Computed values

HSE06+D3 predicts that C10H12O8 (P-1) (at 4 GPa) has a longest distance from C to its first shell of neighbours of 1.486 Å and a change in volume of -15.88 %.
r²SCAN+D3(BJ) predicts that C14H18Br2N2Pd (P-1) (at 6 GPa) has a longest distance from C to its first shell of neighbours of 1.479 Å and a change in volume of -20.11 %.